{"compound": "face-centered cubic iridium", "method": "B3LYP", "elastic constant C11 [GPa]": 583, "elastic constant C12 [GPa]": 220, "elastic constant C13 [GPa]": 220, "experiment": "C11 = 580 GPa (fcc, 298 K), C12 = 242 GPa (single crystal, 300 K)"}
{"compound": "Mo6N", "space_group": "No. 162", "method": "PET-MAD-S 1.6 (machine-learned potential)", "elastic constant C11 [GPa]": 253.9, "elastic constant C12 [GPa]": 259.7, "elastic constant C13 [GPa]": 159.3, "elastic constant C33 [GPa]": 310.6, "elastic constant C44 [GPa]": -7.96}
{"compound": "Ti7Ru", "space_group": "No. 139", "method": "PET-OMat-S (machine-learned potential)", "elastic constant C11 [GPa]": 155.2, "elastic constant C12 [GPa]": 101.0, "elastic constant C13 [GPa]": 97.60, "elastic constant C33 [GPa]": 145.2, "elastic constant C44 [GPa]": -13.72}
{"compound": "MgIrLi2", "space_group": "No. 139", "method": "r²SCAN", "elastic constant C11 [GPa]": 75.94, "elastic constant C12 [GPa]": 104.1, "elastic constant C13 [GPa]": 51.60, "elastic constant C33 [GPa]": 62.96, "elastic constant C44 [GPa]": 36.57}
{"compound": "ZrTaW2Ge2", "space_group": "No. 99", "method": "PBEsol", "remark": "doubtful: the cell is unstable against strain in DFT", "elastic constant C11 [GPa]": 205.7, "elastic constant C12 [GPa]": 277.5, "elastic constant C13 [GPa]": 129.8, "elastic constant C33 [GPa]": 376.5, "elastic constant C44 [GPa]": 73.71}
{"compound": "KBrF2", "space_group": "No. 166", "method": "PET-MAD-S 1.6 (machine-learned potential)", "elastic constant C11 [GPa]": 31.81, "elastic constant C12 [GPa]": 13.53, "elastic constant C13 [GPa]": 16.29, "elastic constant C33 [GPa]": 30.37, "elastic constant C44 [GPa]": -3.26}
{"compound": "NaSr2Nb3O10", "space_group": "No. 123", "method": "PBEsol", "remark": "doubtful: the cell is unstable against strain in DFT", "elastic constant C11 [GPa]": 284.5, "elastic constant C12 [GPa]": 31.43, "elastic constant C13 [GPa]": 49.25, "elastic constant C33 [GPa]": 128.8, "elastic constant C44 [GPa]": -601.6}
{"compound": "La2SiBr2", "space_group": "No. 166", "method": "PET-OMAD-S+D3(BJ) (machine-learned potential)", "elastic constant C11 [GPa]": 36.36, "elastic constant C12 [GPa]": 26.35, "elastic constant C13 [GPa]": 22.57, "elastic constant C33 [GPa]": 31.82, "elastic constant C44 [GPa]": 7.81}